Simulation summary

| Formula | Symmetry | Method | Remark | Result |
|---|---|---|---|---|
| Ir2BeB2 | I4/mmm | r2SCAN+rVV10 | - | total magnetic moment per formula unit 0.00 μB |
| BaSrZrO4 | I4mm | r²SCAN | - | magnetic moment 0.00 μB per formula unit |
| Pd5TlAs | P4/mmm | r²SCAN | - | total magnetic moment per formula unit 0.00 μB |
| Dy4MgS7 | C2/m | r2SCAN+rVV10 | 4f moments left out | magnetic moment 0.00 μB per formula unit |
| K3CrI3Cl2 | C2/c | r2SCAN+U+rVV10 | the magnetic order is undecided | total magnetization 4.00 μB per formula unit |
| trigonal iron thiogallate | - | LDA | other calculations of this phase find no net moment | magnetic moment 3.76 μB/formula unit |
| Rb2NiAuO4 | Amm2 | r²SCAN | - | total spin moment 0.00 μB per formula unit |
| Sr4Nd4Ga3AlO16 | C2 | rev-vdW-DF2 | 4f moments left out | total magnetic moment per formula unit 0.00 μB |
| MnCu4Al5 | P4/mmm | LDA | another spin order may be lower | magnetic moment 0.85 μB per formula unit |
| Ag7CuP8N16 | P-4 | r2SCANh | - | magnetic moment 0.00 μB/formula unit |
| NaAlSi5 | Cmc2_1 | r2SCAN+rVV10 | - | total spin moment 0.00 μB per formula unit |
| Zr2VCu3 | R-3m | PBEsol+SOC | another spin order may be lower | magnetic moment 1.11 μB/formula unit |
| SrMnOF4 | Fdd2 | r²SCAN | another spin order may be lower | total magnetization 3.00 μB per formula unit |
| orthorhombic CoTe2 | Pnnm | r²SCAN | - | magnetic moment 1.00 μB per formula unit |
| Fe5Sn | C2/m | HSE06 | - | magnetic moment 13.88 μB/formula unit |
| KTcAgH9 | P-6m2 | r²SCAN | - | total magnetic moment per formula unit 0.00 μB |
| sodium selenite (Na2SeO3) | P2_1/c | r2SCAN+rVV10 | - | total magnetic moment 0.00 μB/formula unit |
| NbNi4Zn | F-43m | r²SCAN | - | net magnetic moment 0.45 μB/formula unit |
| L12 Fe3Pt | - | WC | - | total magnetic moment 7.99 μB per formula unit |
| VFe14Al | Cmmm | r²SCAN | - | net magnetic moment 33.67 μB/formula unit |
| Y2AuP | Cmcm | r²SCAN | - | net moment 0.00 μB/formula unit |
| SrB2S4 | I422 | r²SCAN | - | total spin moment 0.00 μB/formula unit |
| niobium oxynitride (NbON) | Pmmn | r2SCAN+D4 | - | total magnetic moment per formula unit 0.00 μB |
| NaCl-type neptunium monophosphide | - | OFR2 | - | total magnetic moment 3.70 μB/formula unit |